With r2SCAN+rVV10, we obtain for KHF (space group C2/m) a m_e* of 1.30 m0.